Simulation summary

Crystal  Space group  Theory  Result
Ag4Cu10NiPt  Pm  GGA-PBEsol  volume of the conventional unit cell (Z = 1) 207.6 Å³
delafossite copper indium oxide  -  AM05  volume of the conventional unit cell (hexagonal axes) 164.9 Å³; number of atoms in the cell 12
LiScTe2  R3m  r²SCAN  volume of the conventional unit cell (hexagonal axes, Z = 3) 345.8 Å³; volume per atom 28.82 Å³
HfN3TaZr  P3m1  GGA-PBEsol  volume of the conventional unit cell 67.01 Å³; number of formula units Z 1
B2ReTi2  P4/mbm  r²SCAN  volume of the conventional unit cell 111.2 Å³; number of formula units Z 2
HgS2Zn  P63mc  PBE+D3(BJ)  volume of the conventional unit cell 356.1 Å³; number of formula units Z 4
niobium diphosphide  C2/m  GGA-PBEsol  volume of the conventional unit cell 187.4 Å³; number of formula units Z 4
ClCo2F3  R-3m  r2SCAN+U+rVV10  volume of the conventional unit cell (hexagonal axes, 36 atoms) 546.5 Å³